Calculated properties

| Formula | Symmetry | Method | DOS(EF) [per eV per atom] |
|---|---|---|---|
| AgGa3Al6 | Cmc21 | r2SCAN | 0.34 |
| Sr3InN | #221 | r²SCAN+rVV10 | 0.55 |
| Au8Zn2Sn | #12 | r2SCAN | 0.23 |
| Ca2PtIn6 | #164 | r2SCAN | 0.43 |
| SrMn4Sb12 | #204 | r2SCAN | 0.42 |
| ordered Mg3Ga0.5Al0.5 | #38 | r2SCAN | 0.41 |
| Ca6IrAg5 | Cmmm | r2SCAN | 0.60 |
| Na3U2TiS6 | #12 | r2SCAN | 0.26 |
| Ca6Au2S | P21/c | r2SCAN | 0.64 |
| cubic double perovskite strontium chromium rhenium oxide | - | r²SCAN+U | 0.26 |
| ScRh4ZnGa2 | P4/mmm | r2SCAN | 0.19 |
| CaCr2As2 | #139 | r2SCAN | 0.48 |